Computed values

CdMn15O4F24 in Cm, monoclinic by r2SCAN+U → density 4.52 g/cm³, energy above competing phases 6 meV/atom
CaTi2O5 in Cmcm, orthorhombic by DFT-r2SCAN → density 3.83 g/cm³, energy above competing phases 29 meV/atom, cohesive energy 6.59 eV/atom
FeCoSi in C2/m, monoclinic by DFT-r2SCAN → density 7.38 g/cm³, energy above competing phases 79 meV/atom, cohesive energy 5.00 eV/atom, states at Fermi level 0.47 per eV per atom
mullite-type Bi2Ga4O9 by DFT-PBEsol → density 7.15 g/cm³, energy above competing phases -10 meV/atom
Sn2Te5 in C2/m, monoclinic by r2SCAN+rVV10 → density 5.93 g/cm³, energy above competing phases 74 meV/atom, cohesive energy 2.87 eV/atom
melt-quenched amorphous aluminum silicon oxynitride (Al0.51Si0.49O1.226N0.346) by r2SCAN+rVV10 (remark: a learned potential made the glass) → density 2.88 g/cm³
melt-quenched amorphous Al0.73Si0.16Zr0.11O1.64 by r2SCAN+rVV10 (remark: a learned potential made the glass) → density 3.267 g/cm³, Young's modulus 130.670 GPa, mean coordination of the cations 4.652, mean bond length 1.825 Å, formation energy -3.208 eV/atom
Ba3PbMgUO9 in P4/nmm, tetragonal by DFT-r2SCAN → density 7.49 g/cm³, energy above competing phases 14 meV/atom, cohesive energy 5.61 eV/atom
amorphous Sb31Se57S6Te6 by r2SCAN+rVV10 (remark: a learned potential made the glass) → density 5.027 g/cm³, Young's modulus 19.8 GPa, mean bond length 2.615 Å, formation energy -0.115 eV/atom
SrCoGe2 in Cmcm, orthorhombic by DFT-r2SCAN → density 6.15 g/cm³
melt-quenched amorphous Ti0.71Nb0.09Te0.2O2.04 by r2SCAN+rVV10 (remark: a learned potential made the glass) → density 4.24 g/cm³
Cu2HgAl2S5 in Cc, monoclinic by DFT-PBEsol → density 4.633 g/cm³, mean distance to the nearest neighbour 2.267 Å, lattice constant a 6.532 Å, lattice constant b 19.16 Å, lattice constant c 6.606 Å, β of the conventional cell 110.0 °